DFT results

When MoV2O8 in P2 is calculated with PET-OMat-S (machine-learned potential), the unit-cell volume (11 atoms) is 153.2 Å³ and the volume per atom is 13.93 Å³.
We ran r2SCAN meta-GGA on Pt2Re in P63/mmc and found that its unit-cell volume is 90.18 Å³ and its number of atoms in the cell is 6.
We ran DFT (PBEsol) on HfRu4Si3 in Im-3m and found that its unit-cell volume (16 atoms) is 212.8 Å³ and its volume per atom is 13.30 Å³.
When WVYLiO6 in P21 is calculated with r²SCAN+U, the unit-cell volume (Z = 2) is 226.0 Å³.
When Co2LuGe2 in I4/mmm is calculated with r2SCAN meta-GGA, the unit-cell volume is 151.4 Å³ and the number of atoms in the cell is 10.
We ran r2SCAN meta-GGA on AlGaLi in Cmcm and found that its unit-cell volume is 190.3 Å³, its number of formula units Z is 4 and its volume per atom is 15.86 Å³.
We ran r2SCAN meta-GGA on CuB6S3 in R-3 and found that its unit-cell volume (hexagonal axes, Z = 6) is 721.8 Å³.
When Nb2HfBa2Cs2O10 in Fmm2 is calculated with r2SCAN meta-GGA, the unit-cell volume is 1100 Å³, the number of formula units Z is 4 and the volume per atom is 16.17 Å³.
When MoNb5N6 in Cmmm is calculated with SevenNet-0 (machine-learned potential), the unit-cell volume (Z = 2) is 263.6 Å³.
We ran DFT (PBE) on Hf2GeSiO8 in Pmmm and found that its unit-cell volume is 129.7 Å³ and its number of atoms in the cell is 12.
We ran DFT (PBE) on NbTa5CN2 in P1 and found that its unit-cell volume is 122.5 Å³ and its number of formula units Z is 1.
When ZnNiZr2Ge2 in Immm is calculated with SevenNet-l3i5 (machine-learned potential), the unit-cell volume is 200.5 Å³ and the number of atoms in the cell is 12.
When Bi4Ti4Cd3Mg in Amm2 is calculated with DFT (PBEsol), the unit-cell volume is 532.9 Å³ and the number of formula units Z is 2.
When NiCoRuGe6 in P3m1 is calculated with SevenNet-0 (machine-learned potential), the unit-cell volume is 145.3 Å³ and the number of formula units Z is 1.
When GaInGe2O7 in Imma is calculated with DFT (PBEsol), the unit-cell volume is 444.4 Å³ and the number of formula units Z is 4.
When Ga2NiCu5S8 in Imm2 is calculated with r2SCAN meta-GGA, the unit-cell volume is 578.2 Å³ and the number of formula units Z is 2.